DFT-PBEsol gives Cu substituting for Co in CoNiAs (F-43m) (1 in 8) a ΔE<sub>sub</sub> of 0.74 eV.